Simulation summary

At the r2SCAN+rVV10 level, orthorhombic PrTe₂Se (Cmcm) shows a reflectance dip wavelength of 410 nm and a reflectance at the dip minimum of 23 %.
At the DFT-r2SCAN level, hexagonal Sc₃Ga₄Ge₂ (P6̄2m) shows a reflectance dip wavelength of 480 nm and a reflectance at the dip minimum of 51 %.